Zr12Co5Bi (#71) by r²SCAN → energy above hull 74 meV/atom, cohesive energy 5.42 eV/atom, states at Fermi level 0.73 per eV per atom, unenhanced Sommerfeld coefficient 31.1 mJ/(mol K²), density 7.40 g/cm³, formation energy with spin-orbit coupling -0.178 eV/atom
MgPtAl3 (P21/m) by r²SCAN → energy above hull 66 meV/atom, cohesive energy 4.19 eV/atom, states at Fermi level 0.37 per eV per atom, unenhanced Sommerfeld coefficient 4.35 mJ/(mol K²), density 5.64 g/cm³, formation energy with spin-orbit coupling -0.556 eV/atom
BiFeSbO6 (#147) by r2SCAN+U → vibrational entropy (50 K) 12.6 J/(mol K), vibrational entropy (100 K) 44.1 J/(mol K), vibrational entropy (200 K) 115.2 J/(mol K), vibrational entropy (298 K) 177.3 J/(mol K), vibrational entropy (600 K) 313.2 J/(mol K), vibrational entropy (1000 K) 422.1 J/(mol K)
NiCo2Ge2 (#187) by PBEsol+DMFT (remark: not the ground state) → electronic heat capacity coefficient γ 20.945 mJ/(mol K²)
Ta12FeOs3 (I4/mmm) by PBEsol+DMFT → electronic heat capacity coefficient γ 25.28 mJ/(mol K²)
Na3Co(CO3)2Cl (#203) by r2SCAN+U → vibrational entropy (50 K) 18 J/(mol K), vibrational entropy (100 K) 74 J/(mol K), vibrational entropy (200 K) 186 J/(mol K), vibrational entropy (298 K) 270 J/(mol K), vibrational entropy (600 K) 450 J/(mol K), vibrational entropy (1000 K) 601 J/(mol K)
Ba6MgAg2 (#71) by r²SCAN → energy above hull 3 meV/atom, cohesive energy 2.32 eV/atom, states at Fermi level 0.81 per eV per atom, unenhanced Sommerfeld coefficient 17.10 mJ/(mol K²), density 4.26 g/cm³
Cu3Au-type Cu3Pt by PBEsol → lowest optical phonon at the zone centre (negative if imaginary) 143.9 cm⁻¹, mean linear thermal expansion coefficient at 300 K 11.38 10⁻⁶/K, mean Grüneisen parameter at 300 K 2.143, heat capacity at constant pressure at 300 K 97.64 J/(mol K), entropy at 298.15 K 134.04 J/(mol K)
MgAg2Sn (#123) by PBEsol → lowest optical phonon at the zone centre (negative if imaginary) 76.46 cm⁻¹, mean linear thermal expansion coefficient at 300 K 22.32 10⁻⁶/K, mean Grüneisen parameter at 300 K 2.508, heat capacity at constant pressure at 300 K 102.40 J/(mol K), entropy at 298.15 K 173.32 J/(mol K)
SrIr2Al9 (#191) by r²SCAN → energy above hull 0.0 meV/atom, cohesive energy 4.63 eV/atom, states at Fermi level 0.12 per eV per atom, unenhanced Sommerfeld coefficient 3.4 mJ/(mol K²), density 5.18 g/cm³, formation energy with spin-orbit coupling -0.590 eV/atom
SrLaPd4 (F-43m) by r²SCAN → energy above hull 24 meV/atom, cohesive energy 4.42 eV/atom, states at Fermi level 0.66 per eV per atom, unenhanced Sommerfeld coefficient 9.36 mJ/(mol K²), density 9.00 g/cm³
Co2C (dicobalt carbide) (#58), -0.8% uniaxial strain along [001] by PBEsol+DMFT → electronic heat capacity coefficient γ 9.603 mJ/(mol K²)